First-principles data

| formula | space group | functional | result |
|---|---|---|---|
| Si6C5Ge | P31m | MACE-MPA-0 (machine-learned potential) | cell volume V (12 atoms) 146.5 Å³ |
| Ba2ScUO6 | Fm-3m | r2SCAN | cell volume V 616.0 Å³; number of formula units Z 4; volume per atom 15.40 Å³ |
| ZrTiS4Br4 | C2 | MACE-MPA-0+D3(BJ) (machine-learned potential) | cell volume V 493.5 Å³; number of atoms in the cell 20 |
| Ag3Cu3SnGe | Pmm2 | PBEsol | cell volume V 123.6 Å³; number of formula units Z 1 |